r²SCAN predicts that La2TeO6 (lanthanum orthotellurate) in P321, no. 150 has an electron self-trapping energy of 1.34 eV, a depth of the self-trapped electron's level of 2.83 eV and a self-trapping energy of an electron on a metal or metalloid of 1.34 eV.